DFT results

| formula | symmetry | functional | cell volume (9 atoms) [Å³] |
|---|---|---|---|
| BiSbPo | P3m1, trigonal | r²SCAN+rVV10 | 311.7 |